First-principles data

crystal, space group, case, method, remark, result
monoclinic Lu(IO3)F2, C2, -, DFT-r2SCAN, -, energy above hull 3 meV/atom; cohesive energy 4.58 eV/atom; density 7.03 g/cm³; formation energy with spin-orbit coupling -2.299 eV/atom
cubic Rb2LiScF6, Fm-3m, -, DFT-r2SCAN, -, energy above hull 0.0 meV/atom; cohesive energy 4.84 eV/atom; density 3.90 g/cm³
B2 HfCo, Pm-3m, -, DFT-r2SCAN, -, shear modulus 86 GPa; Young's modulus 216 GPa
CaLa5In3, P-62m, -, DFT-r2SCAN, -, "electrons per atom (filled shells, La 5d) 2.2; band centre from the Fermi level (filled shells, La 5d) -1.23 eV; electrons per atom (filled shells, La 4f) 0.1; band centre from the Fermi level (filled shells, La 4f) -0.77 eV; electrons per atom (filled shells, In 5s) 1.2; band centre from the Fermi level (filled shells, In 5s) -5.13 eV"
tetragonal BaSrCa2Sb2O, I4mm, -3.6% biaxial strain in the (001) plane, DFT-HSE06, -, volume 28.0 Å³ per atom
orthorhombic TiMo2Ga9, Fmmm, on the lattice of TiMo2Al9, PET-OMat-S (machine-learned potential), -, lowest optical phonon at the zone centre (negative if imaginary) -25.59 cm⁻¹
CdClI, P21/m, "sheet, 2 layers", HSE06+D3, -, surface ionization energy 7.07 eV
monoclinic Ag5InF8, C2/m, -, PET-MAD-S 1.6 (machine-learned potential), doubtful: it relaxed to a cell whose proportions differ from the given one's by over 8%; without LO-TO splitting, highest zone-center phonon frequency 464 cm⁻¹
rhombohedral MnNi3TeSe3, R3m, -, MACE-MPA-0 (machine-learned potential), -, formation energy -0.30 eV per atom
orthorhombic BaMgO2, Cmcm, -, DFT-r2SCAN, -, strongest infrared line 462 cm-1; strongest infrared line's intensity 439 km/mol; total infrared intensity 2371 km/mol; highest polar longitudinal frequency 699 cm-1
monoclinic Sc2Mg3Al3, Pm, -, DFT-r2SCAN, -, shear modulus 33.0 GPa; Young's modulus 84.7 GPa; Poisson ratio 0.28; density 2.59 g/cm³; hydrostatic bulk modulus 65.4 GPa; universal anisotropy index 1.6
Mn2FeGaO6, P1, at 300 K, r2SCAN+U, -, lattice thermal conductivity 7.7 W/(m K); isotopically pure lattice thermal conductivity 7.8 W/(m K); lattice thermal conductivity in 100 nm grains 5.3 W/(m K); lattice thermal diffusivity 2.5 mm²/s; isochoric heat capacity 3.14 MJ/(m³ K); heat capacity weighted anharmonic linewidth percent of frequency 2.1